Formula  Symmetry  Case  Method  Remark  Result
In2AlF6  C2/m, no. 12  -  DFT (r2SCAN)  -  elastic constant (C46) 3.6 GPa
Cs2InH5  P4/mmm, no. 123  +2% uniaxial deformation along [110]  DFT (r2SCAN)  -  hole mass (harmonic mean over directions) 0.822 m_e; energy relative to the unstrained cell 0.307 meV/atom; uniaxial stress, positive in tension 0.282 GPa
Cs2LiSbBr6  Fm-3m, no. 225  -  r2SCAN+rVV10 shifted to the HSE06 gap  -  refractive index at long wavelengths 2.05; electronic permittivity 4.21; refractive index at 589 nm 2.17; Abbe number 11; onset of direct absorption at 1 per μm 3.47 eV; calculated onset above band gap 0.48 eV
Sc5Ga3  C2/m, no. 12  (110) surface plane, outermost layer 2 Sc, subsurface Sc and, on the other side, outermost layer Sc2Ga2, subsurface 2 Sc  DFT (r2SCAN)  -  mean surface energy 1.39 J/m²; mean tensile surface stress averaged over directions 0.7 N/m
MgZn2O3  Immm, no. 71  -  DFT (r2SCAN)  -  volume 9.6 Å³ per atom
TlPb2TaO6  C2/m, no. 12  -  hybrid DFT (HSE06)  -  volume 14.2 Å³ per atom
monolayer α-In2Se3 (octahedral In down)/Pd (100) interface  -  -  r2SCAN+rVV10  the sheet didn't stay whole  unrelaxed work of separation 2.019 J/m²; spacing 2.051 Å; work function of the contact 5.175 eV; change of vacuum level on adding the sheet -1.041 eV
CuSbS  Pnma  -  DFT (r2SCAN)  -  field gradient Vzz (Cu) 6.26 ×10²¹ V/m²; field gradient's asymmetry (Cu) 0.37; quadrupole coupling size (Cu) 33.3 MHz; highest NQR line (Cu) 17.0 MHz; field gradient Vzz (Sb) 25.3 ×10²¹ V/m²; field gradient's asymmetry (Sb) 0.67
BeCdGe2P4  I-4, no. 82  conduction electrons  r2SCAN + spin-orbit coupling  -  Seebeck coefficient at 600 K (doping 1e+18 per cm³) -554 μV/K; Seebeck coefficient at 600 K (doping 1e+19 per cm³) -360 μV/K; Seebeck coefficient at 600 K (doping 1e+20 per cm³) -197 μV/K; Seebeck coefficient at 600 K (doping 1e+21 per cm³) -109 μV/K
LaAuBi2  P4/nmm, no. 129  -  r2SCAN+rVV10  -  states at the Fermi level per eV per atom of its element (La 5d) 0.25; states at the Fermi level per eV per atom of its element (La 4f) 0.13; states at the Fermi level per eV per atom of its element (Au 5d) 0.061; states at the Fermi level per eV per atom of its element (Bi 6s) 0.024; states at the Fermi level per eV per atom of its element (Bi 6p) 0.43
TlAgBiBr6  P-31c  -  r2SCAN+rVV10  -  field gradient Vzz (Tl) -0.08 ×10²¹ V/m²; field gradient's asymmetry (Tl) 0.00; field gradient Vzz (Ag) 0.18 ×10²¹ V/m²; field gradient's asymmetry (Ag) 0.00; field gradient Vzz (Bi) 2.54 ×10²¹ V/m²; field gradient's asymmetry (Bi) 0.00
Ba2InMoO6  I4/mmm  -  r2SCAN+U  -  electron mass (in the ab plane) 3.3 m_e; electron mass (along c) 2.0 m_e